Computed values

PBEsol gives RhSiS [P21/c, no. 14] a power reflection coefficient at 589 nm of 42.81 %, an index of refraction n for 589 nm light of 4.175, an extinction coefficient κ (λ = 589 nm) of 1.556, an index of refraction n for 193 nm light of 1.857 and an extinction coefficient κ (λ = 193 nm) of 2.142.
r2SCAN+rVV10 gives CoSi2 (111)/RbAu (110) (remark: this method failed a lab check: work of separation) a work of separation of 1.17 J/m².
r2SCAN gives Ti2CN [R-3m] a relative width of the superconducting gap distribution on the Fermi surface in r2SCAN, with any spin-orbit coupling correction of 56 %, a r2SCAN London penetration depth λ_L in the clean limit, including any SOC correction of 38 nm, a ξ_clean (r²SCAN, incl. spin-orbit coupling correction, if any) of 320 nm, a λ × mean-squared phonon energy from r2SCAN (SOC correction included, if any) of 1208 meV² and a r2SCAN logarithmically averaged phonon energy ħω_log, with the spin-orbit coupling correction if any of 42.9 meV.
PET-OMat-S (machine-learned potential) gives Ir3Ru [Pm-3m] a mean atomic volume of 14 A^3/atom.
HSE06 + spin-orbit coupling gives holes in CdP2 [Pna21] a maximum power factor per unit relaxation time (PF/τ) for Seebeck magnitudes ≥ 100 μV/K at 300 K of 13 ×10¹⁰ W/(m K² s).
r2SCAN with HSE06 band edges gives Zn vacancy in BaZn2Si2O7 [Cmcm] (remark: further charges may be stable) an E_ZPL (electron capture, initial charge -1) of 3.02 eV, a Franck–Condon shift for electron capture at charge -1 of 1.36 eV, an average vibrational quantum for electron capture by a centre of charge -1 of 74 meV, a lower bound on the Huang–Rhys factor S for electron capture in charge state -1 of 18.5, a classical energy barrier to non-radiative electron capture by the defect in charge state -1 of 0.51 eV and a peak emission energy E_em for electron capture at charge -1 (if radiative) of 1.66 eV.
r2SCAN gives the 4H-SiC (000-1)–YRh interface an interfacial energy γ of 1.19 J/m².
HSE06 predicts that Si substituting for C in CdC2O4 [P21/c] (1 in 8) has an energy of substitution of -1.9 eV.
r2SCAN+rVV10 shifted to the HSE06 gap gives K2GeSe3 [P-1, no. 2] a long-wavelength limit of the optical refractive index n_∞ of 2.13, an ε_∞ of 4.54, an index of refraction n for 589 nm light of 2.26, a long-wavelength Δn of 0.112, a birefringence value (Δn) at λ = 589 nm of 0.123 and an Abbe no. of 9.8.
r2SCAN gives PbSc [I41/amd, no. 141] a net magnetization of 0.0 Bohr magnetons per atom.
r2SCAN gives Au6Sr2Ge3 [P-62m, no. 189] a stiffness coefficient c11 of 122 GPa, a stiffness coefficient c12 of 71.8 GPa, a stiffness coefficient c13 of 43.5 GPa and a stiffness coefficient c33 of 110 GPa.
PBEsol predicts that Ga substituting for Cd in UCdO4 [R-3m] (1 in 4) has an energy of substitution of -0.5 eV.
PET-OMAD-S (machine-learned potential) gives a neutral Hg vacancy (site 2 of 3) in Hg3Zn3Se2Te4 [Pmm2] (24-atom cell, from the pure elements) a formation energy of 1.0 eV.
r2SCAN predicts that Ga4Co2Sc3 [C2/m, no. 12] has a Sc 3d PDOS at E_F (states/eV/Sc atom) of 0.66, a Co 3d PDOS at E_F (states/eV/Co atom) of 0.67, a Ga 4s PDOS at E_F (states/eV/Ga atom) of 0.022 and a Ga 4p PDOS at E_F (states/eV/Ga atom) of 0.30.
r2SCAN predicts that NaNiIO6 [P312] has a Ni quadrupolar coupling constant C_Q (absolute value) of 3.39 MHz, a frequency of the uppermost Ni NQR line of 1.70 MHz, an electric field gradient V_zz at I of 4.22 ×10²¹ V/m², a η_Q(I) of 0.00, an I quadrupolar coupling constant C_Q (absolute value) of 70.2 MHz and a frequency of the uppermost I NQR line of 21.1 MHz.
r2SCAN gives LaNi2Zn [Pmmn] a mean atomic volume of 18 A^3/atom.
HSE06+D3 predicts that SiAs4Se8 [F-43m, no. 216] has an E_form of -0.2 eV/atom.
r2SCAN gives Pt3MnY2Ge4 [P-4m2, no. 115] a G of 43.3 GPa, a Young's modulus E of 117 GPa, a Poisson's ratio σ of 0.35, a calculated density of 10.1 g/cm^3, a bulk modulus under hydrostatic loading of 128 GPa and a Ranganathan–Ostoja-Starzewski anisotropy index of 0.46.
r2SCAN with HSE06 band edges predicts that a Fe-for-Mg substitution in ordered Mg0.5Hg0.5O [R-3m, no. 166] (Δμ from equilibrium with the host's decomposition products) has an E_f(q = -1, E_F = E_VBM) of 4.80 eV.
Slack's formula on r2SCAN+rVV10's elastic constants predicts that ordered GaSb0.25As0.75 [P-43m, no. 215] has a lattice thermal conductivity at 300 K from the Slack model of 9.6 W m⁻¹ K⁻¹.
HSE06 predicts that valence-band holes in NdRbSe2 [R-3m, no. 166] has a Seebeck coefficient at 600 K and a carrier concentration of 1e+18 cm⁻³ of 635 uV/K, a Seebeck coefficient at 600 K and a carrier concentration of 1e+19 cm⁻³ of 437 uV/K, a Seebeck coefficient at 600 K and a carrier concentration of 1e+20 cm⁻³ of 245 uV/K and a Seebeck coefficient at 600 K and a carrier concentration of 1e+21 cm⁻³ of 95 uV/K.
HSE06 gives Bi substituting for Te (site 2 of 7) in Ti2Mo2SeTe7 [P3m1] (1 in 21) a near-Fermi-level density of states (DOS, window half-width ≈ 0.4 eV) of 0.215 states/eV per atom.
r2SCAN predicts that Rh2Ni2Co5 [P-1, no. 2] has an electric field gradient V_zz at Ni of -0.86 ×10²¹ V/m², a η_Q(Ni) of 0.36, a Ni quadrupolar coupling constant C_Q (absolute value) of 3.35 MHz, a frequency of the uppermost Ni NQR line of 1.71 MHz, an electric field gradient V_zz at Rh of 0.72 ×10²¹ V/m² and a η_Q(Rh) of 0.15.
r2SCAN+rVV10 predicts that Na2Pb3HfSe6 [C2/m] has an energy above hull (E_hull) of 33 meV per atom, a cohesive energy of 3.94 eV/atom, a calculated density of 6.95 g/cm^3 and a DFT+SOC formation energy of -1.010 eV/atom.